Computed values

SevenNet-0 (machine-learned potential) predicts that Mn3FeRh2 (space group No. 123) has a min. optical phonon freq. at Γ (imag. as negative) of 109.9 1/cm.
r2SCAN meta-GGA gives AgAuCuTaTe4 (space group No. 16) a min. optical phonon freq. at Γ (imag. as negative) of 38.50 1/cm.
DFT (PBEsol) gives InAlAsBi (space group No. 115) a min. optical phonon freq. at Γ (imag. as negative) of 24.39 1/cm, a lattice thermal conductivity (κxx + κyy + κzz)/3 at 300 K of 4.260 W m-1 K-1, a lattice thermal conductivity perpendicular to the c axis at 300 K of 5.275 W m-1 K-1 and a direction-averaged lattice contribution to the thermal conductivity at 300 K with every element isotopically pure of 4.262 W m-1 K-1.
SevenNet-0+D3(BJ) (machine-learned potential) predicts that InS (space group R-3m) (+4.5% shear strain between [11-20] and [0001]) has a min. optical phonon freq. at Γ (imag. as negative) of 34.06 1/cm.
r2SCAN meta-GGA gives CsHg2 (space group No. 74) a min. optical phonon freq. at Γ (imag. as negative) of 18.40 1/cm.
SevenNet-l3i5 (machine-learned potential) gives WRhAl (space group P3112) a min. optical phonon freq. at Γ (imag. as negative) of 68.51 1/cm.
DFT (PBEsol) predicts that ScPdCuGe2 (space group No. 119) has a min. optical phonon freq. at Γ (imag. as negative) of 92.41 1/cm.
DFT (PBEsol) predicts that InTaSe4 (space group No. 13) (+2% axial strain along [100] at fixed cross-section) has a min. optical phonon freq. at Γ (imag. as negative) of -28.94 1/cm.